{"formula": "MoAl3", "sg": "I4/mmm", "xc": "GGA-PBEsol", "unit cell volume [Å³]": 118.6, "number of formula units Z": 2, "volume per atom [Å³]": 14.82}
{"formula": "YMn2Cd", "sg": "R3m", "xc": "GGA-PBEsol", "remark": "doubtful", "unit cell volume (hexagonal axes, 12 atoms) [Å³]": 224.5}
{"formula": "Al3Ni5CoMn", "sg": "R3m, no. 160", "xc": "r²SCAN", "unit cell volume (hexagonal axes) [Å³]": 346.5, "number of atoms in the cell": 30}
{"formula": "ReW", "sg": "Pm-3m, no. 221", "xc": "PW91", "unit cell volume [Å³]": 31.37, "number of formula units Z": 1, "volume per atom [Å³]": 15.68}
{"formula": "A15 PtNb3", "xc": "DFT-LDA", "unit cell volume [Å³]": 132.3, "number of formula units Z": 2}
{"formula": "antiperovskite AlTb3C", "xc": "r²SCAN+rVV10", "unit cell volume [Å³]": 116.9, "number of formula units Z": 1}
{"formula": "tungsten dinitride", "sg": "P6422, no. 181", "xc": "optB88-vdW", "unit cell volume [Å³]": 190.9, "number of atoms in the cell": 9}
{"formula": "Hg2S", "sg": "Pn-3m, no. 224", "xc": "optB88-vdW", "unit cell volume [Å³]": 229.5, "number of formula units Z": 2, "volume per atom [Å³]": 38.25}
{"formula": "InSc3K2Se6", "sg": "C2/m, no. 12", "xc": "r²SCAN", "unit cell volume [Å³]": 620.6, "number of atoms in the cell": 24}
{"formula": "PtAg3", "sg": "Pm-3m", "xc": "r²SCAN", "unit cell volume [Å³]": 66.49, "number of formula units Z": 1, "volume per atom [Å³]": 16.62}
{"formula": "Al3Sc5N8", "sg": "P3m1, no. 156", "xc": "GGA-PBE", "unit cell volume [Å³]": 208.6, "number of formula units Z": 1}
{"formula": "AlZr5C2", "sg": "P-6m2, no. 187", "xc": "GGA-PBEsol", "unit cell volume (8 atoms) [Å³]": 140.5}
{"formula": "AuSr2O2I", "sg": "R-3m, no. 166", "xc": "GGA-PBEsol", "unit cell volume (hexagonal axes) [Å³]": 436.4, "number of atoms in the cell": 18}
{"formula": "SeO2", "sg": "Pmc21", "xc": "r²SCAN+rVV10", "unit cell volume (12 atoms) [Å³]": 186.1}
{"formula": "WAlSr3N5", "sg": "C2/m, no. 12", "xc": "r²SCAN", "unit cell volume [Å³]": 660.4, "number of atoms in the cell": 40, "volume per atom [Å³]": 16.51}
{"formula": "AlNi5Ge3", "sg": "P63/mcm, no. 193", "xc": "r²SCAN", "unit cell volume (18 atoms) [Å³]": 217.6, "volume per atom [Å³]": 12.09}
{"formula": "CuSi15N32", "sg": "R-3, no. 148", "xc": "PBE0", "unit cell volume (hexagonal axes, Z = 3) [Å³]": 1045}
{"formula": "antimony", "sg": "Fm-3m, no. 225", "xc": "SevenNet-l3i5 (machine-learned potential)", "unit cell volume [Å³]": 109.6, "number of atoms in the cell": 4}
{"formula": "Ag3Te2", "sg": "P4/nmm, no. 129", "xc": "r²SCAN", "unit cell volume [Å³]": 243.6, "number of formula units Z": 2}
{"formula": "HfSnPb2O6", "sg": "P4/mmm, no. 123", "xc": "SevenNet-0 (machine-learned potential)", "unit cell volume [Å³]": 141.8, "number of atoms in the cell": 10}
{"formula": "Au4CaSrO8", "sg": "I-4, no. 82", "xc": "GGA-PBEsol", "unit cell volume [Å³]": 373.1, "number of formula units Z": 2}
{"formula": "Zn16AuY2", "sg": "R3m, no. 160", "xc": "r²SCAN", "unit cell volume (hexagonal axes) [Å³]": 889.8, "number of formula units Z": 3, "volume per atom [Å³]": 15.61}
{"formula": "PdNa4F2", "sg": "I4/mmm, no. 139", "xc": "r²SCAN", "unit cell volume [Å³]": 228.5, "number of atoms in the cell": 14}
{"formula": "Zn6NbTi5", "sg": "Immm, no. 71", "xc": "GGA-PBEsol", "unit cell volume [Å³]": 358.4, "number of atoms in the cell": 24}